Computed values

Q: What does r²SCAN give for CrFe11La in Imm2, #44?
A: The electric field gradient Vzz at La is 7.80 ×10²¹ V/m², the ηQ(La) is 0.24, the magnitude of the La quadrupole coupling constant is 38.9 MHz, the highest La NQR frequency is 8.28 MHz, the electric field gradient Vzz at Cr is -2.85 ×10²¹ V/m² and the ηQ(Cr) is 0.76.

Task: estimate the r²SCAN result for AcHRuSi in P4/nmm, #129.
Answer: electric field gradient Vzz at Si 1.55 ×10²¹ V/m², ηQ(Si) 0.00 and electric field gradient Vzz at H 0.00 ×10²¹ V/m²

Task: estimate the r2SCAN+U+rVV10 result for Br2Cl2CrCs2 in Cmce, #64.
Answer: electric field gradient Vzz at Cl 10.4 ×10²¹ V/m², ηQ(Cl) 0.19, magnitude of the Cl quadrupole coupling constant 20.5 MHz and highest Cl NQR frequency 10.3 MHz

Q: What does r²SCAN give for AgPd2Pt4 in C2/m, #12?
A: The electric field gradient Vzz at Pd is 1.20 ×10²¹ V/m², the ηQ(Pd) is 0.03, the magnitude of the Pd quadrupole coupling constant is 19.2 MHz, the highest Pd NQR frequency is 5.75 MHz and the electric field gradient Vzz at Ag is 1.46 ×10²¹ V/m².

Q: What does r²SCAN give for AlC2SnV4 in P-6m2, #187?
A: The electric field gradient Vzz at Al is -3.80 ×10²¹ V/m², the ηQ(Al) is 0.00, the magnitude of the Al quadrupole coupling constant is 13.5 MHz, the highest Al NQR frequency is 4.04 MHz, the electric field gradient Vzz at Sn is -26.0 ×10²¹ V/m² and the ηQ(Sn) is 0.00.

Q: What does r²SCAN give for Cs2CePd3F12 in R-3m?
A: The electric field gradient Vzz at Cs is -1.97 ×10²¹ V/m², the ηQ(Cs) is 0.00, the magnitude of the Cs quadrupole coupling constant is 0.163 MHz, the highest Cs NQR frequency is 0.035 MHz, the electric field gradient Vzz at Ce is 9.45 ×10²¹ V/m² and the ηQ(Ce) is 0.00.

Task: estimate the r2SCAN+U result for Ba2PuO2(AsO4)2 in C2/m.
Answer: electric field gradient Vzz at Ba 9.16 ×10²¹ V/m², ηQ(Ba) 0.44, magnitude of the Ba quadrupole coupling constant 52.3 MHz, highest Ba NQR frequency 27.0 MHz, electric field gradient Vzz at As -6.48 ×10²¹ V/m² and ηQ(As) 0.95

Task: estimate the r²SCAN result for CaO12Pd3Ti4 in Im-3, #204.
Answer: electric field gradient Vzz at Ca 0.00 ×10²¹ V/m², electric field gradient Vzz at Ti -2.15 ×10²¹ V/m², ηQ(Ti) 0.00, magnitude of the Ti quadrupole coupling constant 12.9 MHz, highest Ti NQR frequency 2.75 MHz and electric field gradient Vzz at O 5.69 ×10²¹ V/m²

Q: What does r²SCAN give for B3RhV in Cmcm, #63?
A: The electric field gradient Vzz at V is 1.69 ×10²¹ V/m², the ηQ(V) is 0.18, the magnitude of the V quadrupole coupling constant is 2.13 MHz, the highest V NQR frequency is 0.454 MHz, the electric field gradient Vzz at Rh is 2.12 ×10²¹ V/m² and the ηQ(Rh) is 0.99.

Task: estimate the r²SCAN result for Ce(PO4)Cl in C2/m.
Answer: electric field gradient Vzz at Ce -2.13 ×10²¹ V/m², ηQ(Ce) 0.54, electric field gradient Vzz at P 2.08 ×10²¹ V/m², ηQ(P) 0.64, electric field gradient Vzz at Cl -5.19 ×10²¹ V/m² and ηQ(Cl) 0.80

Q: What does r²SCAN give for AuS4Ta2 in Imm2, #44?
A: The electric field gradient Vzz at Ta is -13.3 ×10²¹ V/m², the ηQ(Ta) is 0.16, the magnitude of the Ta quadrupole coupling constant is 1020 MHz and the highest Ta NQR frequency is 218 MHz.

Q: What does r2SCAN+rVV10 give for C2H2BrN3Zn in P2_1/c, #14?
A: The electric field gradient Vzz at Zn is -1.45 ×10²¹ V/m², the ηQ(Zn) is 0.07, the magnitude of the Zn quadrupole coupling constant is 4.28 MHz, the highest Zn NQR frequency is 1.28 MHz, the electric field gradient Vzz at Br is 23.9 ×10²¹ V/m² and the ηQ(Br) is 0.07.

Task: estimate the r2SCAN+U result for MnV2SbO8 in Cmmm.
Answer: electric field gradient Vzz at Mn 4.83 ×10²¹ V/m², ηQ(Mn) 0.07, magnitude of the Mn quadrupole coupling constant 38.6 MHz, highest Mn NQR frequency 11.6 MHz, electric field gradient Vzz at V 4.82 ×10²¹ V/m² and ηQ(V) 0.83

Q: What does r2SCAN+U give for FeGa2O6Sn in P1, #1?
A: The electric field gradient Vzz at Fe is 18.1 ×10²¹ V/m², the ηQ(Fe) is 0.06, the electric field gradient Vzz at Sn is 4.31 ×10²¹ V/m² and the ηQ(Sn) is 0.22.

Task: estimate the r²SCAN result for CoPd2Ti in P4/mmm, #123.
Answer: electric field gradient Vzz at Ti -0.39 ×10²¹ V/m², ηQ(Ti) 0.00, magnitude of the Ti quadrupole coupling constant 2.34 MHz, highest Ti NQR frequency 0.502 MHz, electric field gradient Vzz at Co -1.16 ×10²¹ V/m² and ηQ(Co) 0.00

Task: estimate the r2SCAN+rVV10 result for C18H15N5O in P-1, #2.
Answer: electric field gradient Vzz at O -12.9 ×10²¹ V/m², ηQ(O) 0.73, magnitude of the O quadrupole coupling constant 7.98 MHz and highest O NQR frequency 2.21 MHz